Simulation summary

Q: What does r²SCAN+D3(BJ) give for Fe1 Pt1 Se1 (space group P-3m1)?
A: The net moment is 0.95 μB per atom.